Simulation summary

Compound; Symmetry; Case; Theory; Remark; Result
Hg4Ca2Ba; Immm; -; MGGAC; -; electronic DOS in a window of about ±0.2 eV centered on the Fermi energy 0.729 states/eV per atom
ZnCl2; P42/nmc; electrons; HSE06 + SOC; -; "maximum S²σ/τ at room temperature 2.5 ×10¹⁰ W/(m K² s); maximum S²σ/τ at 600 K 7.0 ×10¹⁰ W/(m K² s); maximum S²σ/τ at 900 K 13 ×10¹⁰ W/(m K² s)"
Ga4In2O9; P-3c1; -; r2SCAN+rVV10; -; "mass density 6.85 g/cc; formation energy ΔE_cp relative to the most competing phases 44 meV/atom; cohesive energy 4.90 eV/atom"
In4AsPSb2; I-4; -1% axial strain in the [001] direction; r2SCAN; -; strain averaged over the two transverse directions 0.352 %
monoclinic scandium disilicate (110) deposited on tetragonal silver aluminum sulfide (101), lattice match 2; -; -; r2SCAN+rVV10 with HSE06 band edges; -; "VBO (Sc2Si2O7 − AgAlS2) -2.59 eV; CBO (Sc2Si2O7 − AgAlS2) 0.603 eV"
MgZr3N; Cmcm; -; r2SCAN; -; "avg. Bader charge (Mg) 1.17 e; avg. Bader charge (Zr) 0.32 e; avg. Bader charge (N) -2.13 e"
Ru2Ti3O11; P-1; -; r2SCAN; -; magnetization M 0.00 μB/atom
Al3In3PSb5; Pmm2; -; PBEsol; -; "589 nm reflectivity 72.47 %; index of refraction n for 589 nm light 3.296; extinction coefficient k at 193 nm 2.336"
Ag5Zr; C2/m; -; r2SCAN; -; elastic modulus c46 -12.5 GPa
PrB2O4Cl; P-1; -; r2SCAN; -; isochoric specific heat capacity (298 K) 0.486 J/g·K
GaZn3Mg3; C2/m; -; r2SCAN; -; "ε_2^inter(3 eV) 11; ε_2^inter(5 eV) 1.9"
single-layer tin monosulfide in contact with zirconium silicon selenide; -; -; r2SCAN+rVV10 with HSE06 band edges; this method failed a lab check: a barrier's change between two contacts, against spectra; "E_c − E_F at the interface 1.724 eV; E_F − E_v at the interface 0.413 eV"